| Crystal | Symmetry | Functional | Threshold energy for direct absorption of 1 per micrometer [eV] | Calculated E$_{onset}$ − E$_g$ [eV] | Threshold energy for direct absorption of 10 per micrometer [eV] | Absorption coefficient at 589 nm from direct transitions [per μm] | η$_{max}$ of an ideal 0.5 μm thick solar cell (direct transitions only) [%] |
|---|---|---|---|---|---|---|---|
| C$_{13}$H$_{15}$N$_3$O$_3$ | Cc, #9 | r2SCAN+rVV10 shifted to the HSE06 gap | 4.29 | 0.01 | 4.33 | 0.00 | 0.0 |